Simulation summary

Task: estimate the PET-OMAD-S (machine-learned potential) result for CdMgSSe in P3m1.
Answer: cell volume 202.8 Å³ and number of formula units Z 2

Task: estimate the DFT-PBEsol result for Mg6CdZnO8 in P4/mmm.
Answer: volume of the unit cell 160.3 Å³ and number of formula units Z 1

Q: What does rVV10 give for Hf2TiTe6 in C2/m?
A: The conventional cell volume is 544.9 Å³, the number of formula units Z is 2 and the volume per atom is 30.27 Å³.

Task: estimate the DFT-r2SCAN result for Zr6AlN in R-3.
Answer: unit cell volume (hexagonal axes, 24 atoms) 480.1 Å³

Q: What does DFT-r2SCAN give for Mg2Rh5AlB2 in P4/mbm?
A: The unit cell volume is 252.8 Å³ and the number of atoms in the cell is 20.

Task: estimate the DFT-r2SCAN result for Zr2Co in I4/mcm.
Answer: cell volume V 220.6 Å³, number of atoms in the cell 12 and volume per atom 18.38 Å³

Q: What does r²SCAN+rVV10 give for LaCuTe2 in P2/m?
A: The volume of the conventional unit cell is 242.2 Å³ and the number of formula units Z is 2.

Q: What does PET-OMat-S (machine-learned potential) give for ordered Ge0.25Si0.75C in P3m1?
A: The cell volume V (8 atoms) is 87.18 Å³.

Task: estimate the GFN1-xTB (tight binding) result for hexagonal-diamond Ge in P63/mmc.
Answer: volume of the unit cell (4 atoms) 97.38 Å³

Task: estimate the DFT-r2SCAN result for NaBeSb in P4/nmm.
Answer: conventional cell volume (Z = 2) 128.0 Å³

Q: What does PET-OMat-S (machine-learned potential) give for Mo3Ge2Si4 in C2/m?
A: The unit cell volume (18 atoms) is 254.7 Å³ and the volume per atom is 14.15 Å³.

Q: What does DFT-r2SCAN give for Na3PO2S2 in P2_1/c?
A: The unit cell volume (Z = 4) is 576.3 Å³.